First-principles data

When Sr4La4Al7ReO24 (P-43m) is calculated with r2SCAN meta-GGA, the cell volume V is 442.8 Å³ and the number of atoms in the cell is 40. We ran DFT (PBEsol) on ordered Hf0.5Zr0.5Se2 (I-4m2) and found that its unit-cell volume (12 atoms) is 303.5 Å³. When Mg4Sb5As3 (P1) is calculated with WC, the cell volume is 386.7 Å³ and the number of formula units Z is 1. We ran vdW-DF3-opt2 on La2BiBr2 (R-3m) and found that its unit cell volume (hexagonal axes, Z = 3) is 524.4 Å³ and its volume per atom is 34.96 Å³. We ran r²SCAN+rVV10 on KNa2AuO2 (Pnnm) and found that its volume of the unit cell (12 atoms) is 209.5 Å³ and its volume per atom is 17.46 Å³. We ran PET-MAD-S 1.6 (machine-learned potential) on HfSeN2S (I-4m2) and found that its cell volume V is 156.0 Å³, its number of formula units Z is 2 and its volume per atom is 15.60 Å³. When VW3Se8 (Imm2) is calculated with GFN1-xTB (tight binding), the unit cell volume (Z = 2) is 431.8 Å³ and the volume per atom is 17.99 Å³. We ran r2SCAN meta-GGA on ScGa7N8 (Cm) and found that its unit cell volume is 375.7 Å³ and its number of formula units Z is 2.